Formula & Space group & Theory & Result \\
\hline
Cs3Sb2Br9 & P-3m1 & r2SCAN+rVV10 & density 4.41 g/cm^3; ΔE vs. competing phases -34 meV per atom; crystal binding energy relative to isolated atoms 2.87 eV atom⁻¹ \\
Ruddlesden–Popper Sr2FeO3F & - & PBE & density 4.97 g/cm^3; ΔE vs. competing phases 15 meV per atom; crystal binding energy relative to isolated atoms 5.22 eV atom⁻¹ \\
Li2PtP & P6_3/mmc & PBEsol & density 7.02 g/cm^3; total DOS at the Fermi energy 0.35 per eV per atom \\
C3H & P63/mcm & r2SCAN & density 2.65 g/cm^3; ΔE vs. competing phases 144 meV per atom; crystal binding energy relative to isolated atoms 6.23 eV atom⁻¹ \\